We ran r2SCAN meta-GGA on tetragonal Sr2Pd4P3 in I-4m2 and found that its real permittivity ε′ at 633 nm is -1.7 and its imaginary part of the dielectric constant at a wavelength of 633 nm is 14. When orthorhombic Zr3Ga5 in Cmcm is calculated with r2SCAN meta-GGA, the real permittivity ε′ at 633 nm is 5.2 and the imaginary part of the dielectric constant at a wavelength of 633 nm is 20. We ran r2SCAN meta-GGA on trigonal Ca2RhZn6 in P-3m1 and found that its real permittivity ε′ at 633 nm is -13 and its imaginary part of the dielectric constant at a wavelength of 633 nm is 18. We ran r2SCAN meta-GGA on tetragonal ScZrPdZn in P4mm and found that its real permittivity ε′ at 633 nm is -5.0 and its imaginary part of the dielectric constant at a wavelength of 633 nm is 17. When tetragonal HfNbC2 in P4/mmm is calculated with r2SCAN meta-GGA, the real permittivity ε′ at 633 nm is 3.8 and the imaginary part of the dielectric constant at a wavelength of 633 nm is 7.3. We ran r2SCAN meta-GGA on rhombohedral Ba3Pd7Cu2 in R-3m and found that its real permittivity ε′ at 633 nm is 3.0 and its imaginary part of the dielectric constant at a wavelength of 633 nm is 22. When La2MgCu4Al3 in P-4m2 is calculated with r2SCAN meta-GGA, the real permittivity ε′ at 633 nm is -5.6 and the imaginary part of the dielectric constant at a wavelength of 633 nm is 12. When tetragonal Zr5GeSb2 in I4/mcm is calculated with r2SCAN meta-GGA, the real permittivity ε′ at 633 nm is 0.12 and the imaginary part of the dielectric constant at a wavelength of 633 nm is 17. When tetragonal Pd2AgAu in I4/mmm is calculated with r2SCAN meta-GGA, the real permittivity ε′ at 633 nm is -6.2 and the imaginary part of the dielectric constant at a wavelength of 633 nm is 16. We ran r2SCAN meta-GGA on tetragonal ScZrSb in I4/mmm and found that its real permittivity ε′ at 633 nm is 0.09 and its imaginary part of the dielectric constant at a wavelength of 633 nm is 15. We ran r2SCAN meta-GGA on monoclinic Sr3Cu2Si4 in C2/m and found that its real permittivity ε′ at 633 nm is 3.9 and its imaginary part of the dielectric constant at a wavelength of 633 nm is 11. When CuAg2Zn in P4mm is calculated with r2SCAN meta-GGA, the real permittivity ε′ at 633 nm is -20 and the imaginary part of the dielectric constant at a wavelength of 633 nm is 3.9. We ran r2SCAN+rVV10 on rhombohedral LaYTe2 in R3m and found that its real permittivity ε′ at 633 nm is 0.58 and its imaginary part of the dielectric constant at a wavelength of 633 nm is 3.9. We ran r2SCAN meta-GGA on orthorhombic CaAgSi in Imm2 and found that its real permittivity ε′ at 633 nm is 13 and its imaginary part of the dielectric constant at a wavelength of 633 nm is 13. When tetragonal ZrNbMn in I4mm is calculated with r2SCAN meta-GGA, the real permittivity ε′ at 633 nm is -6.1 and the imaginary part of the dielectric constant at a wavelength of 633 nm is 26. We ran r2SCAN meta-GGA on rhombohedral Ti2PdN in R3m and found that its real permittivity ε′ at 633 nm is -2.6 and its imaginary part of the dielectric constant at a wavelength of 633 nm is 24.